First-principles data

r2SCAN meta-GGA gives Sc5HfPd6 in Immm, no. 71 (remark: metallic, and in good metals electrons carry most of the heat) a ratio of bulk to shear moduli (K/G) of 3.30, a longitudinal speed of sound of 4.67 km s⁻¹, a sound velocity vT (shear mode) of 2.17 km s⁻¹, an average sound velocity of 2.44 km s⁻¹, a T_Debye of 277 K and a minimal lattice thermal conductivity (k_min) of 0.73 W/mK.
r2SCAN meta-GGA predicts that Ba6Rh2PdAu in R3, no. 146 (remark: metallic, and in good metals electrons carry most of the heat) has a ratio of bulk to shear moduli (K/G) of 2.91, a longitudinal speed of sound of 2.56 km s⁻¹, a sound velocity vT (shear mode) of 1.24 km s⁻¹, an average sound velocity of 1.39 km s⁻¹, a T_Debye of 123 K and a minimal lattice thermal conductivity (k_min) of 0.24 W/mK.
r2SCAN meta-GGA predicts that Rh4Ir3Zn in C2/m (remark: metallic, and in good metals electrons carry most of the heat) has a ratio of bulk to shear moduli (K/G) of 1.87, a longitudinal speed of sound of 5.61 km s⁻¹, a sound velocity vT (shear mode) of 3.13 km s⁻¹, an average sound velocity of 3.49 km s⁻¹, a T_Debye of 433 K and a minimal lattice thermal conductivity (k_min) of 1.1 W/mK.
r2SCAN+U predicts that CrPO4 in Pnma, no. 62 has a ratio of bulk to shear moduli (K/G) of 1.54, a longitudinal speed of sound of 7.96 km s⁻¹, a sound velocity vT (shear mode) of 4.70 km s⁻¹, an average sound velocity of 5.21 km s⁻¹, a T_Debye of 707 K and a minimal lattice thermal conductivity (k_min) of 2.0 W/mK.
r2SCAN meta-GGA predicts that full-Heusler Fe2VAl has a ratio of bulk to shear moduli (K/G) of 1.46, a longitudinal speed of sound of 8.11 km s⁻¹, a sound velocity vT (shear mode) of 4.85 km s⁻¹, an average sound velocity of 5.37 km s⁻¹, a T_Debye of 712 K and a minimal lattice thermal conductivity (k_min) of 2.0 W/mK.
r2SCAN meta-GGA gives CaLaZnGe in F-43m, no. 216 (remark: metallic, and in good metals electrons carry most of the heat) a ratio of bulk to shear moduli (K/G) of 1.75, a longitudinal speed of sound of 4.19 km s⁻¹, a sound velocity vT (shear mode) of 2.38 km s⁻¹, an average sound velocity of 2.65 km s⁻¹, a T_Debye of 269 K and a minimal lattice thermal conductivity (k_min) of 0.58 W/mK.
r2SCAN meta-GGA gives Ru4Ir5Zn in P4/mmm (remark: metallic, and in good metals electrons carry most of the heat) a ratio of bulk to shear moduli (K/G) of 1.68, a longitudinal speed of sound of 5.73 km s⁻¹, a sound velocity vT (shear mode) of 3.30 km s⁻¹, an average sound velocity of 3.67 km s⁻¹, a T_Debye of 454 K and a minimal lattice thermal conductivity (k_min) of 1.2 W/mK.
r2SCAN meta-GGA gives BaSrGe3 in Cmcm, no. 63 (remark: metallic, and in good metals electrons carry most of the heat) a ratio of bulk to shear moduli (K/G) of 1.90, a longitudinal speed of sound of 3.55 km s⁻¹, a sound velocity vT (shear mode) of 1.97 km s⁻¹, an average sound velocity of 2.20 km s⁻¹, a T_Debye of 214 K and a minimal lattice thermal conductivity (k_min) of 0.45 W/mK.
r2SCAN meta-GGA gives MgTaCo2 in P4/mmm, no. 123 (remark: metallic, and in good metals electrons carry most of the heat) a ratio of bulk to shear moduli (K/G) of 1.44, a longitudinal speed of sound of 4.92 km s⁻¹, a sound velocity vT (shear mode) of 2.95 km s⁻¹, an average sound velocity of 3.27 km s⁻¹, a T_Debye of 398 K and a minimal lattice thermal conductivity (k_min) of 1.0 W/mK.
r2SCAN meta-GGA predicts that SrCuAs in P63/mmc, no. 194 has a ratio of bulk to shear moduli (K/G) of 1.38, a longitudinal speed of sound of 4.74 km s⁻¹, a sound velocity vT (shear mode) of 2.88 km s⁻¹, an average sound velocity of 3.18 km s⁻¹, a T_Debye of 337 K and a minimal lattice thermal conductivity (k_min) of 0.74 W/mK.
r2SCAN meta-GGA predicts that Y3P2Se in P-3m1 (remark: metallic, and in good metals electrons carry most of the heat) has a ratio of bulk to shear moduli (K/G) of 1.45, a longitudinal speed of sound of 5.87 km s⁻¹, a sound velocity vT (shear mode) of 3.52 km s⁻¹, an average sound velocity of 3.89 km s⁻¹, a T_Debye of 406 K and a minimal lattice thermal conductivity (k_min) of 0.88 W/mK.
r2SCAN+U gives Mg14FeCrO16 in Pmmm, no. 47 a ratio of bulk to shear moduli (K/G) of 1.42, a longitudinal speed of sound of 9.16 km s⁻¹, a sound velocity vT (shear mode) of 5.52 km s⁻¹, an average sound velocity of 6.11 km s⁻¹, a T_Debye of 860 K and a minimal lattice thermal conductivity (k_min) of 2.5 W/mK.
r2SCAN meta-GGA predicts that Ca2IrPtSn4 in Amm2 (remark: metallic, and in good metals electrons carry most of the heat) has a ratio of bulk to shear moduli (K/G) of 2.02, a longitudinal speed of sound of 3.83 km s⁻¹, a sound velocity vT (shear mode) of 2.09 km s⁻¹, an average sound velocity of 2.33 km s⁻¹, a T_Debye of 246 K and a minimal lattice thermal conductivity (k_min) of 0.56 W/mK.
r2SCAN meta-GGA gives Hf2TaVGe2 in Immm, no. 71 (remark: metallic, and in good metals electrons carry most of the heat) a ratio of bulk to shear moduli (K/G) of 1.97, a longitudinal speed of sound of 4.87 km s⁻¹, a sound velocity vT (shear mode) of 2.68 km s⁻¹, an average sound velocity of 2.99 km s⁻¹, a T_Debye of 344 K and a minimal lattice thermal conductivity (k_min) of 0.85 W/mK.
r2SCAN meta-GGA predicts that MnZn7 in Fm-3m, no. 225 (remark: metallic, and in good metals electrons carry most of the heat) has a ratio of bulk to shear moduli (K/G) of 2.20, a longitudinal speed of sound of 4.39 km s⁻¹, a sound velocity vT (shear mode) of 2.33 km s⁻¹, an average sound velocity of 2.61 km s⁻¹, a T_Debye of 323 K and a minimal lattice thermal conductivity (k_min) of 0.87 W/mK.
r2SCAN meta-GGA predicts that ScPd2Al3 in P6/mmm, no. 191 (remark: metallic, and in good metals electrons carry most of the heat) has a ratio of bulk to shear moduli (K/G) of 1.74, a longitudinal speed of sound of 6.32 km s⁻¹, a sound velocity vT (shear mode) of 3.60 km s⁻¹, an average sound velocity of 4.00 km s⁻¹, a T_Debye of 467 K and a minimal lattice thermal conductivity (k_min) of 1.2 W/mK.
r2SCAN+rVV10 gives LaSe2 in P21/c, no. 14 a ratio of bulk to shear moduli (K/G) of 1.79, a longitudinal speed of sound of 4.34 km s⁻¹, a sound velocity vT (shear mode) of 2.45 km s⁻¹, an average sound velocity of 2.73 km s⁻¹, a T_Debye of 274 K and a minimal lattice thermal conductivity (k_min) of 0.59 W/mK.
r2SCAN meta-GGA gives LaYPd5Ge2 in P4/mmm, no. 123 (remark: metallic, and in good metals electrons carry most of the heat) a ratio of bulk to shear moduli (K/G) of 3.19, a longitudinal speed of sound of 4.32 km s⁻¹, a sound velocity vT (shear mode) of 2.03 km s⁻¹, an average sound velocity of 2.29 km s⁻¹, a T_Debye of 258 K and a minimal lattice thermal conductivity (k_min) of 0.67 W/mK.
r2SCAN meta-GGA gives LaScNi4Ga2 in P-6m2, no. 187 (remark: metallic, and in good metals electrons carry most of the heat) a ratio of bulk to shear moduli (K/G) of 2.85, a longitudinal speed of sound of 4.58 km s⁻¹, a sound velocity vT (shear mode) of 2.24 km s⁻¹, an average sound velocity of 2.52 km s⁻¹, a T_Debye of 296 K and a minimal lattice thermal conductivity (k_min) of 0.79 W/mK.
r2SCAN meta-GGA gives Rh4AgIn5 in P4/mmm (remark: metallic, and in good metals electrons carry most of the heat) a ratio of bulk to shear moduli (K/G) of 3.43, a longitudinal speed of sound of 4.23 km s⁻¹, a sound velocity vT (shear mode) of 1.94 km s⁻¹, an average sound velocity of 2.18 km s⁻¹, a T_Debye of 252 K and a minimal lattice thermal conductivity (k_min) of 0.68 W/mK.
r2SCAN meta-GGA gives ZrCuGa in Imm2, no. 44 (remark: metallic, and in good metals electrons carry most of the heat) a ratio of bulk to shear moduli (K/G) of 1.69, a longitudinal speed of sound of 5.58 km s⁻¹, a sound velocity vT (shear mode) of 3.21 km s⁻¹, an average sound velocity of 3.56 km s⁻¹, a T_Debye of 418 K and a minimal lattice thermal conductivity (k_min) of 1.0 W/mK.
r2SCAN meta-GGA gives Ta2MoIr in Fm-3m, no. 225 (remark: metallic, and in good metals electrons carry most of the heat) a ratio of bulk to shear moduli (K/G) of 2.22, a longitudinal speed of sound of 5.11 km s⁻¹, a sound velocity vT (shear mode) of 2.71 km s⁻¹, an average sound velocity of 3.03 km s⁻¹, a T_Debye of 356 K and a minimal lattice thermal conductivity (k_min) of 0.91 W/mK.
r2SCAN meta-GGA predicts that BaNbRhAs2 in I-4m2, no. 119 (remark: metallic, and in good metals electrons carry most of the heat) has a ratio of bulk to shear moduli (K/G) of 3.63, a longitudinal speed of sound of 3.85 km s⁻¹, a sound velocity vT (shear mode) of 1.73 km s⁻¹, an average sound velocity of 1.95 km s⁻¹, a T_Debye of 204 K and a minimal lattice thermal conductivity (k_min) of 0.50 W/mK.
r2SCAN+rVV10 predicts that C26H24CoN2O12 in P-1, no. 2 has a ratio of bulk to shear moduli (K/G) of 2.65, a longitudinal speed of sound of 4.45 km s⁻¹, a sound velocity vT (shear mode) of 2.23 km s⁻¹, an average sound velocity of 2.50 km s⁻¹, a T_Debye of 351 K and a minimal lattice thermal conductivity (k_min) of 1.1 W/mK.
r2SCAN meta-GGA predicts that Y2Cu3AuGa4 in P-4m2, no. 115 (remark: metallic, and in good metals electrons carry most of the heat) has a ratio of bulk to shear moduli (K/G) of 2.77, a longitudinal speed of sound of 4.41 km s⁻¹, a sound velocity vT (shear mode) of 2.18 km s⁻¹, an average sound velocity of 2.44 km s⁻¹, a T_Debye of 281 K and a minimal lattice thermal conductivity (k_min) of 0.73 W/mK.
r2SCAN+rVV10 gives VAsTe4 in C2/m, no. 12 (remark: metallic, and in good metals electrons carry most of the heat) a ratio of bulk to shear moduli (K/G) of 2.20, a longitudinal speed of sound of 2.83 km s⁻¹, a sound velocity vT (shear mode) of 1.51 km s⁻¹, an average sound velocity of 1.68 km s⁻¹, a T_Debye of 165 K and a minimal lattice thermal conductivity (k_min) of 0.35 W/mK.
r2SCAN meta-GGA predicts that Sc4Co3In in P4/mmm, no. 123 (remark: metallic, and in good metals electrons carry most of the heat) has a ratio of bulk to shear moduli (K/G) of 1.49, a longitudinal speed of sound of 5.53 km s⁻¹, a sound velocity vT (shear mode) of 3.29 km s⁻¹, an average sound velocity of 3.64 km s⁻¹, a T_Debye of 419 K and a minimal lattice thermal conductivity (k_min) of 1.0 W/mK.
r2SCAN+rVV10 gives ordered Hg0.5Zn0.5Se in P-4m2, no. 115 a ratio of bulk to shear moduli (K/G) of 3.20, a longitudinal speed of sound of 3.51 km s⁻¹, a sound velocity vT (shear mode) of 1.65 km s⁻¹, an average sound velocity of 1.85 km s⁻¹, a T_Debye of 188 K and a minimal lattice thermal conductivity (k_min) of 0.44 W/mK.
r2SCAN meta-GGA predicts that TlTcF6 in R-3m, no. 166 has a ratio of bulk to shear moduli (K/G) of 3.55, a longitudinal speed of sound of 2.27 km s⁻¹, a sound velocity vT (shear mode) of 1.03 km s⁻¹, an average sound velocity of 1.16 km s⁻¹, a T_Debye of 137 K and a minimal lattice thermal conductivity (k_min) of 0.38 W/mK.
r2SCAN+rVV10 gives Sn3Te4 in R-3m, no. 166 (remark: metallic, and in good metals electrons carry most of the heat) a ratio of bulk to shear moduli (K/G) of 3.17, a longitudinal speed of sound of 2.67 km s⁻¹, a sound velocity vT (shear mode) of 1.26 km s⁻¹, an average sound velocity of 1.42 km s⁻¹, a T_Debye of 133 K and a minimal lattice thermal conductivity (k_min) of 0.29 W/mK.
r2SCAN+U predicts that NiGaCrO4 in P4122, no. 91 has a ratio of bulk to shear moduli (K/G) of 2.39, a longitudinal speed of sound of 7.63 km s⁻¹, a sound velocity vT (shear mode) of 3.96 km s⁻¹, an average sound velocity of 4.43 km s⁻¹, a T_Debye of 610 K and a minimal lattice thermal conductivity (k_min) of 1.9 W/mK.
r2SCAN meta-GGA gives WC-type MoN (remark: metallic, and in good metals electrons carry most of the heat) a ratio of bulk to shear moduli (K/G) of 2.06, a longitudinal speed of sound of 8.21 km s⁻¹, a sound velocity vT (shear mode) of 4.46 km s⁻¹, an average sound velocity of 4.97 km s⁻¹, a T_Debye of 686 K and a minimal lattice thermal conductivity (k_min) of 2.0 W/mK.